DFT results

Ta2MoSi5C8 (R3m) was studied in PET-OMAD-S (machine-learned potential), where its unit cell volume (hexagonal axes) equals 555.0 Å³, its number of formula units Z equals 3 and its volume per atom equals 11.56 Å³.

Within r2SCAN+U+rVV10, MgMnO3 (R-3) is found to have a unit cell volume (hexagonal axes) of 288.0 Å³ and a number of formula units Z of 6.

Mg2La2Te5 (#137) was studied in r2SCAN+rVV10, where its unit cell volume equals 624.2 Å³ and its number of formula units Z equals 2.

Pt2Pd2GeSi (Cm) was studied in DFT (PBEsol), where its unit cell volume equals 377.6 Å³ and its number of atoms in the cell equals 24.

Within PBEsol+D3(BJ), Zn3HgSeTe3 (#156) is found to have a unit cell volume of 215.9 Å³, a number of formula units Z of 1 and a volume per atom of 26.99 Å³.

Within DFT (PBE), Cu2Co3Ni3 (P4mm) is found to have a unit cell volume of 89.71 Å³ and a number of formula units Z of 1.

Within DFT (PBEsol), Ta2Y3N5O2 (#139) is found to have a unit cell volume of 315.0 Å³ and a number of formula units Z of 2.

BiSn2F (#129) was studied in r2SCAN+rVV10, where its unit cell volume (Z = 2) equals 190.5 Å³.

TbNi4Si (Cmmm) was studied in DFT (r2SCAN), where its unit cell volume (12 atoms) equals 159.5 Å³.

Within r2SCAN+U+rVV10, CuNi2P2O8 (#14) is found to have a unit cell volume (Z = 2) of 279.2 Å³ and a volume per atom of 10.74 Å³.

ordered ZnS0.5Se0.5 (#156) was studied in DFT (PBEsol), where its unit cell volume (12 atoms) equals 249.1 Å³ and its volume per atom equals 20.76 Å³.

In4Ag3CdSr4 (#6) was studied in DFT (PBEsol), where its unit cell volume equals 323.0 Å³, its number of formula units Z equals 1 and its volume per atom equals 26.92 Å³.